Calculated properties

When MgB2SnO6 (space group #148) is calculated with LAK, the unit cell volume (hexagonal axes) is 289.8 Å³, the number of formula units Z is 3 and the volume per atom is 9.660 Å³.
We ran r2SCAN on TiO (space group Pmmn) and found that its conventional cell volume is 213.8 Å³ and its number of formula units Z is 10.
We ran r2SCAN on In3Ti2N5 (space group P3) and found that its conventional cell volume is 1083 Å³ and its number of formula units Z is 8.
We ran HISS on MgPtZn (space group #216) and found that its cell volume (12 atoms) is 224.6 Å³.
When HfZrGe2O8 (space group I-4m2) is calculated with MACE-MPA-0 (machine-learned potential), the volume of the conventional unit cell is 288.9 Å³ and the number of formula units Z is 2.
When Mg3CdSe4 (space group #31) is calculated with r2SCAN+rVV10, the unit cell volume is 425.8 Å³, the number of formula units Z is 2 and the volume per atom is 26.61 Å³.
When Hf2NiSn3 (space group #166) is calculated with LAK, the volume of the conventional unit cell (hexagonal axes, Z = 3) is 369.3 Å³ and the volume per atom is 20.51 Å³.
We ran SCAN+rVV10 on TiP-type zirconium monoarsenide and found that its unit cell volume is 161.7 Å³ and its number of atoms in the cell is 8.
We ran r2SCAN on Pb2SSe (space group #166) and found that its unit cell volume (hexagonal axes, 12 atoms) is 336.5 Å³.
When SnSi4C5 (space group P3m1) is calculated with PBEsol, the cell volume is 114.1 Å³, the number of formula units Z is 1 and the volume per atom is 11.41 Å³.
We ran r2SCAN on LiCdSb (space group F-43m) and found that its conventional cell volume (12 atoms) is 298.9 Å³.
We ran SevenNet-l3i5 (machine-learned potential) on HfTi3O8 (space group #111) and found that its unit-cell volume (12 atoms) is 123.9 Å³.